DFT results

Crystal & Symmetry & expt. & Functional & Bulk modulus [GPa] \\
\hline
orthorhombic BiY$_{4}$AsO$_{4}$ & Cmmm & - & HSE12s & 81 \\
orthorhombic ZnLa$_{2}$O$_{4}$ & Pnma & - & r²SCAN & 94 \\
Ca2Ni3AuGe4 & P-4m2 & - & r²SCAN & 104 \\
C4H2Cl2N2 & P21/c & - & r²SCAN+rVV10 & 12 \\
monoclinic HfCu$_{2}$Ba$_{2}$S$_{5}$ & C2/m & - & r²SCAN & 60 \\
hexagonal Be & P6$_{3}$/mmc & bulk modulus 120 GPa (298 K) & PET-OMAD-S (machine-learned potential) & 119 \\
cubic In$_{3}$Gd & Pm$\bar{3}$m & - & r²SCAN & 60 \\
monoclinic Zr$_{3}$HfMg$_{2}$N$_{6}$ & C2 & - & r²SCAN & 222 \\
orthorhombic GaInCa$_{2}$S$_{5}$ & Cmc2$_{1}$ & - & r²SCAN & 51 \\
orthorhombic W$_{5}$Ta & Cmmm & - & HSE & 310 \\
triclinic OsIn$_{15}$Ag$_{16}$Te$_{24}$Se$_{8}$ & P1 & - & r²SCAN+rVV10 & 47 \\
monoclinic Ag$_{2}$IrBa$_{6}$ & P2$_{1}$/c & - & r²SCAN & 14 \\
monoclinic Zn$_{3}$NiCa$_{3}$ & C2/m & - & r²SCAN & 42 \\
Cu2MnSiO4 & I-42m & - & r²SCAN+U & 130 \\
tetragonal AlZnTi$_{2}$ & P4/mmm & - & r²SCAN & 113 \\
triclinic BiMnO$_{5}$As & P$\bar{1}$ & - & r²SCAN+U & 61 \\
tetragonal TaTiO$_{4}$ & I4$_{1}$md & - & r²SCAN+U & 225 \\
hexagonal Al$_{2}$GeC & P6$_{3}$/mmc & - & r²SCAN & 130 \\
tetragonal Y$_{4}$SiSe$_{3}$ & I4/mmm & - & r²SCAN & 79 \\
monoclinic TiPbO$_{3}$ & P2$_{1}$/m & TiPbO3 (P4mm): bulk modulus 81.56 GPa & r²SCAN & 53 \\
tetragonal Ti$_{2}$Zr$_{2}$GeSi & P4mm & - & HISS & 144 \\
SrSc5In3 & P63/mcm & - & r²SCAN & 58 \\
Al & - & bulk modulus 72.2 GPa (isothermal) & r²SCAN, Reuss's bound at 300 K & 86 \\
cubic SnPdMgSc & F$\bar{4}$3m & - & r²SCAN & 85 \\